{"compound": "NiAs-type zirconium monotelluride", "space_group": "P6₃/mmc, No. 194", "method": "revPBE", "volume of the unit cell [Å³]": 97.11, "number of formula units Z": 2, "volume per atom [Å³]": 24.28}
{"compound": "rhombohedral La₂ScTe", "space_group": "R3̄m, No. 166", "method": "DFT-HSE06", "volume of the unit cell (hexagonal axes, Z = 3) [Å³]": 410.3, "volume per atom [Å³]": 34.19}
{"compound": "orthorhombic In₂Al₂PAs₃", "space_group": "Cmmm, No. 65", "method": "DFT-PBEsol", "volume of the unit cell [Å³]": 319.9, "number of formula units Z": 2}
{"compound": "tetragonal Pt₄Ni₆LiAu", "space_group": "I4/mmm, No. 139", "method": "MACE-MPA-0 (machine-learned potential)", "volume of the unit cell (24 atoms) [Å³]": 320.6, "volume per atom [Å³]": 13.36}
{"compound": "Sr4Cd3Ga", "space_group": "Pmm2", "method": "DFT-r2SCAN", "volume of the unit cell [Å³]": 273.2, "number of formula units Z": 1}
{"compound": "monoclinic Sr₄RhSbO₈", "space_group": "C2/m, No. 12", "method": "MACE-MPA-0 (machine-learned potential)", "volume of the unit cell (28 atoms) [Å³]": 413.6}
{"compound": "orthorhombic Pt₂RhAl", "space_group": "Fmmm, No. 69", "method": "DFT-r2SCAN", "volume of the unit cell (32 atoms) [Å³]": 460.5}
{"compound": "orthorhombic KNaCu₂Br₄", "space_group": "I222, No. 23", "method": "PET-OMat-S (machine-learned potential)", "volume of the unit cell [Å³]": 499.8, "number of atoms in the cell": 16}
{"compound": "MgInO2", "space_group": "P42/mmc", "method": "DFT-r2SCAN", "volume of the unit cell [Å³]": 112.2, "number of atoms in the cell": 8}
{"compound": "tetragonal LaYTi₂O₅S₂", "space_group": "I4mm, No. 107", "method": "r2SCANh", "volume of the unit cell [Å³]": 339.5, "number of formula units Z": 2, "volume per atom [Å³]": 15.43}
{"compound": "monoclinic YTa₃O₉", "space_group": "P2₁/m, No. 11", "method": "DFT-r2SCAN", "volume of the unit cell [Å³]": 321.9, "number of formula units Z": 2, "volume per atom [Å³]": 12.38}
{"compound": "monoclinic ordered Mg₀.₅Zn₀.₅O", "space_group": "Cm, No. 8", "method": "DFT (LDA)", "volume of the unit cell [Å³]": 275.0, "number of atoms in the cell": 24, "volume per atom [Å³]": 11.46}
{"compound": "orthorhombic Sc₄AlAs₃Se₃", "space_group": "Pmm2, No. 25", "method": "DFT-r2SCAN", "volume of the unit cell [Å³]": 314.3, "number of formula units Z": 1}
{"compound": "B2 MgAg", "space_group": "Pm3̄m, No. 221", "method": "r2SCAN+rVV10", "volume of the unit cell [Å³]": 35.50, "number of atoms in the cell": 2}
{"compound": "rhombohedral PbSiAs₂", "space_group": "R3m, No. 160", "method": "MACE-MPA-0+D3(BJ) (machine-learned potential)", "volume of the unit cell (hexagonal axes) [Å³]": 326.7, "number of atoms in the cell": 12}
{"compound": "hexagonal Cu₆In₂BiSb", "space_group": "P6̄m2, No. 187", "method": "PET-OMAD-S (machine-learned potential)", "volume of the unit cell (Z = 1) [Å³]": 175.5, "volume per atom [Å³]": 17.55}